DFT results

| crystal | symmetry | method | result |
|---|---|---|---|
| BiCa2 | I4/mmm, #139 | r2SCAN+rVV10 | unit cell volume (12 atoms) 390.8 Å³ |
| ε-In2S3 | - | PBE | unit cell volume (hexagonal axes) 687.8 Å³; number of atoms in the cell 30 |
| Ag3Zn3Pd2La4 | Fmm2, #42 | r2SCAN | unit cell volume (48 atoms) 1127 Å³ |
| GaInN2 | P3m1, #156 | GFN1-xTB (tight binding) | unit cell volume 59.91 Å³; number of formula units Z 1; volume per atom 14.98 Å³ |
| hcp Fe | - | WC | unit cell volume 20.00 Å³; number of atoms in the cell 2 |
| SnAl4SiTe2 | I-4, #82 | r2SCAN | unit cell volume 452.5 Å³; number of formula units Z 2 |
| AlInAu2S2Se2 | P1, #1 | MACE-MPA-0 (machine-learned potential) | unit cell volume 206.9 Å³; number of formula units Z 1; volume per atom 25.87 Å³ |
| In2NP | P-4m2, #115 | PBEsol | unit cell volume (Z = 1) 80.07 Å³ |